Simulation summary

Crystal & Space group & Method & Result \\
\hline
ZnHfO3 & R-3 & r2SCAN & unit cell volume (hexagonal axes, Z = 6) 344.5 Å³ \\
Hf1 O4 Zr1 & I-4m2 & PET-OMat-S (machine-learned potential) & unit cell volume (12 atoms) 172.4 Å³; volume per atom 14.36 Å³ \\
tetragonal Ge5 P8 Zr1 & I-4 & r2SCAN & unit cell volume (Z = 2) 552.8 Å³; volume per atom 19.74 Å³ \\
monoclinic Cd1 O4 Zn3 & Pm & PBEsol & unit cell volume (8 atoms) 102.8 Å³ \\
rock-salt KBr & - & PBE & unit cell volume (Z = 4) 301.0 Å³ \\
monoclinic F2 H18 N2 Pd1 Sn6 & C2/m & r²SCAN+rVV10 & unit cell volume 881.0 Å³; number of atoms in the cell 58 \\
hexagonal Cu6 Se1 Te2 Y6 & P-62m & r2SCAN & unit cell volume (15 atoms) 339.6 Å³ \\
hexagonal Cr2 P2 Sb1 & P63/mmc & rev-vdW-DF2 & unit cell volume 148.3 Å³; number of formula units Z 2 \\